compound  space group  theory  remark  electron band mass [m_0]
Sc$_2$Se$_3$  C2/m  r²SCAN+D3(BJ)  doubtful  0.67
PuAg$_2$Cl$_6$  C2/m  DFT-PBEsol  doubtful: the gap is so narrow that the bands may be inverted  5.08
KNa2AlH6  R3  DFT-r2SCAN  -  0.51
CsK2BiCl6  C2/c  r²SCAN+rVV10  -  1.80
CeBaO$_2$I  Cmcm  r²SCAN+U  -  0.97
Mg$_2$SrCs$_3$H$_9$  P$\bar{3}$m1  DFT-r2SCAN  -  0.39
ordered Sn$_{0.25}$Ge$_{0.75}$S  Pm  r²SCAN+rVV10  -  0.64
ZnCd$_2$S$_3$  Imm2  DFT-r2SCAN  -  0.18
Bi$_5$SbO$_8$S  P1  DFT-r2SCAN  doubtful  0.55
RhTiAs  F$\bar{4}$3m  DFT-PBEsol  -  0.59
vacancy-ordered double perovskite Rb$_2$SeBr$_6$  -  mTASK  -  0.63
CuPbRbF$_6$  Imma  DFT-r2SCAN  -  5.10
FeMgAs$_2$O$_7$  P2$_1$/c  r²SCAN+U  -  0.44
Sc$_2$Te$_3$  Fddd  r²SCAN+rVV10  -  0.39
K3NaTl4Br8  R-3m  r²SCAN+rVV10  -  0.45
C16H22N10O10  P-1  r²SCAN+rVV10  -  30.00